First-principles data

Formula & Space group & Theory & Result \\
\hline
triclinic Ba₄BiSb₃O₁₀ & P1, #1 & DFT-r2SCAN & unit cell volume (18 atoms) 331.3 Å³; volume per atom 18.41 Å³ \\
hexagonal Ru₅Rh & P6̄m2, #187 & DFT (LDA) & unit cell volume 78.91 Å³; number of atoms in the cell 6 \\
tetragonal SrZnBiSb & I4/mmm, #139 & DFT-HSE06 & unit-cell volume 465.2 Å³; number of formula units Z 4 \\
Ge2Te3 & R-3 & r2SCAN+rVV10 & unit cell volume (hexagonal axes) 1008 Å³; number of atoms in the cell 30 \\
rhombohedral VPbO₂ & R3̄m, #166 & CHGNet 0.3.0 (machine-learned potential) & unit cell volume (hexagonal axes) 180.1 Å³; number of formula units Z 3; volume per atom 15.01 Å³ \\
In2GaAlO6 & P-6m2 & RPBE & conventional cell volume 119.8 Å³; number of atoms in the cell 10 \\
monoclinic BiHf₇Si₇O₂₇(BO₃)(O₂) & Pm, #6 & r2SCAN+rVV10 & volume of the unit cell 527.0 Å³; number of formula units Z 1 \\
Ba2Ir & P42/mnm & DFT-PBE & cell volume (Z = 2) 246.5 Å³ \\
rhombohedral Ag₄Zr₂Si₃O₁₂ & R3̄c, #167 & DFT-r2SCAN & unit cell volume (hexagonal axes) 1671 Å³; number of atoms in the cell 126 \\
orthorhombic Cd₃ZnTeS₃ & Pmm2, #25 & DFT-HSE06 & volume of the unit cell (8 atoms) 209.9 Å³ \\
monoclinic Rb₃VO₃S & P2₁/m, #11 & DFT-r2SCAN & volume of the unit cell (Z = 2) 366.7 Å³ \\
cubic Ca₆InGaO₂ & Fm3̄m, #225 & DFT-HSE06 & unit cell volume 905.0 Å³; number of formula units Z 4 \\
triclinic C₁₆H₂₂N₂O₅ & P1, #1 & r2SCAN+rVV10 & unit cell volume (Z = 1) 376.6 Å³ \\
orthorhombic ZrMnZn₂Cu₂ & Imm2, #44 & PET-OMat-S (machine-learned potential) & volume of the unit cell 174.1 Å³; number of formula units Z 2; volume per atom 14.51 Å³ \\
V2SeS3N6Cl4 & P1 & PET-OMat-S+D3(BJ) (machine-learned potential) & volume of the unit cell 296.6 Å³; number of atoms in the cell 16; volume per atom 18.54 Å³ \\
ZrPdAg & P63/mmc & DFT-PBEsol & volume of the conventional unit cell 105.5 Å³; number of formula units Z 2 \\
tetragonal YSi₃ & I4/mmm, #139 & DFT-r2SCAN & conventional cell volume (32 atoms) 565.1 Å³ \\
tetragonal Ir₈Al & I4/mmm, #139 & DFT-PBEsol & volume of the conventional unit cell 253.2 Å³; number of atoms in the cell 18; volume per atom 14.07 Å³ \\
MgCd2Hg2Se5 & Imm2 & DFT-r2SCAN & unit cell volume 571.7 Å³; number of atoms in the cell 20; volume per atom 28.59 Å³ \\
rhombohedral HfSc₃Zn₂Al₆ & R3m, #160 & DFT-r2SCAN & volume of the conventional unit cell (hexagonal axes, 36 atoms) 623.8 Å³; volume per atom 17.33 Å³ \\
triclinic MoBr₂Cl₄ & P1̄, #2 & HSEsol & cell volume V (Z = 1) 191.5 Å³ \\
monoclinic vanadium fluorophosphate (V(PO₄)F) & C2/c, #15 & DFT-r2SCAN & cell volume V (Z = 4) 323.7 Å³; volume per atom 11.56 Å³ \\
hexagonal Mg₅Tl₃ & P6₃/mcm, #193 & DFT-r2SCAN & conventional cell volume 382.9 Å³; number of formula units Z 2 \\
monoclinic Ni₂PAsS₂ & P2₁, #4 & PET-OMat-S (machine-learned potential) & unit-cell volume 178.0 Å³; number of atoms in the cell 12; volume per atom 14.84 Å³ \\
rhombohedral Zr₃TaNb₈ & R3m, #160 & DFT-r2SCAN & volume of the unit cell (hexagonal axes, 36 atoms) 709.5 Å³ \\
cubic LiSrTl₂ & Fm3̄m, #225 & DFT-r2SCAN & cell volume V (16 atoms) 442.7 Å³ \\
α-cadmium phosphide & P4₂/nmc, #137 & DFT-HSE06 & volume of the unit cell (Z = 8) 958.0 Å³; volume per atom 23.95 Å³ \\
hexagonal LiSnP & P6₃mc, #186 & optPBE-vdW & conventional cell volume 132.1 Å³; number of formula units Z 2 \\
Tl2NiPdF6 & P4/mmm & r2SCAN+U & conventional cell volume 148.3 Å³; number of formula units Z 1 \\
BaCa2LaCu & P4/mmm & MACE-MPA-0 (machine-learned potential) & conventional cell volume 193.1 Å³; number of formula units Z 1 \\
GaAl3N2P2 & P3m1 & DFT-r2SCAN & unit cell volume 122.6 Å³; number of atoms in the cell 8 \\
TlLaMgBr6 & P-31c & r2SCAN+rVV10 & cell volume (18 atoms) 632.7 Å³; volume per atom 35.15 Å³ \\